Computed values

- LaGaTeO6 in P-31c: r2SCAN Cv (T = 50 K) 27.9 J/(mol K), Cv (T = 100 K) 68.4 J/(mol K), Cv (T = 200 K) 131.4 J/(mol K), Cv (T = 298 K) 168.3 J/(mol K), Cv (T = 600 K) 207.0 J/(mol K), Cv (T = 1000 K) 217.8 J/(mol K)
- ZnGeN2 (zinc germanium nitride) in P21/c: r2SCAN Cv (T = 50 K) 10.0 J/(mol K), Cv (T = 100 K) 28.8 J/(mol K), Cv (T = 200 K) 54.8 J/(mol K), Cv (T = 298 K) 71.2 J/(mol K), Cv (T = 600 K) 90.4 J/(mol K), Cv (T = 1000 K) 96.0 J/(mol K)
- SrAgScS3 in P21/m: r2SCAN Cv (T = 50 K) 42.0 J/(mol K), Cv (T = 100 K) 90.0 J/(mol K), Cv (T = 200 K) 128.4 J/(mol K), Cv (T = 298 K) 139.2 J/(mol K), Cv (T = 600 K) 147.0 J/(mol K), Cv (T = 1000 K) 148.8 J/(mol K)
- tetragonal Ba2YCu3O6 in P4/mmm: r2SCAN Cv (T = 50 K) 60 J/(mol K), Cv (T = 100 K) 137 J/(mol K), Cv (T = 200 K) 220 J/(mol K), Cv (T = 298 K) 254 J/(mol K), Cv (T = 600 K) 286 J/(mol K), Cv (T = 1000 K) 294 J/(mol K)